Computed values

With r²SCAN, we obtain for Co1 Ga4 Ir2 Sc1 (space group No. 166) a volume of the conventional unit cell (hexagonal axes, Z = 3) of 358.1 Å³.
Calculations on anatase-type TaNO with PET-OMAD-S (machine-learned potential) yield a volume of the conventional unit cell of 155.8 Å³ and a number of atoms in the cell of 12.
Calculations on Rh1 Sr3 Zn3 (space group No. 12) with r²SCAN yield a volume of the conventional unit cell (Z = 4) of 759.4 Å³.
With MACE-MPA-0 (machine-learned potential), we obtain for Au4 Cu2 Pd3 Sb3 (space group No. 156) a volume of the conventional unit cell of 253.2 Å³ and a number of formula units Z of 1.
Calculations on demicheleite-(Cl) (BiSCl) with r2SCAN+D3(BJ) yield a volume of the conventional unit cell of 309.0 Å³ and a number of formula units Z of 4.
Calculations on B1 F4 I1 Sr1 (space group No. 216) with PET-MAD-S 1.6 (machine-learned potential) yield a volume of the conventional unit cell (28 atoms) of 490.2 Å³.
Calculations on Ge3 Se3 Sn1 Te1 (space group No. 8) with PBEsol yield a volume of the conventional unit cell of 384.7 Å³ and a number of formula units Z of 2.
Calculations on TlAg2BiI6 (space group R3) with r2SCAN+rVV10 yield a volume of the conventional unit cell (hexagonal axes) of 1127 Å³ and a number of atoms in the cell of 30.
With HSE06, we obtain for Al1 Ga4 P4 Sb1 (space group No. 8) a volume of the conventional unit cell of 438.0 Å³, a number of formula units Z of 2 and a volume per atom of 21.90 Å³.
Calculations on Mg3Cd3SeTe5 (space group P3m1) with PBEsol+D3 yield a volume of the conventional unit cell of 377.8 Å³ and a number of atoms in the cell of 12.
Calculations on VSiC2 (space group R3m) with r2SCAN-L yield a volume of the conventional unit cell (hexagonal axes) of 131.5 Å³ and a number of formula units Z of 3.
With LDA, we obtain for Al1 W1 (space group No. 65) a volume of the conventional unit cell of 59.03 Å³ and a number of atoms in the cell of 4.